DFT results

orthorhombic SbAsO₄ in C222₁, orthorhombic; HSE06; magnetic moment per formula unit: 0.00 μB
hexagonal Rh₃Sn in P6₃/mmc, hexagonal; r2SCAN; magnetic moment per formula unit: 0.00 μB
tetragonal CaRhP in I4₁md, tetragonal; r2SCAN; magnetic moment per formula unit: 0.00 μB
monoclinic MnH₂C₆O₄S in C2/c, monoclinic; r²SCAN+rVV10; magnetic moment per formula unit: 0.00 μB
tetragonal Li₂CaBi₂ in I4/mmm, tetragonal; r2SCAN; magnetic moment per formula unit: 0.00 μB
WMn2Zn in P4/mmm; PBEsol+SOC (remark: another spin order may be lower); magnetic moment per formula unit: 1.77 μB
rhombohedral Rb₂U₃SnS₈ in R3m, rhombohedral; r²SCAN+rVV10; magnetic moment per formula unit: 6.00 μB
tetragonal KYCo₂O₅ in P-42₁m, tetragonal; r²SCAN+U; magnetic moment per formula unit: 0.00 μB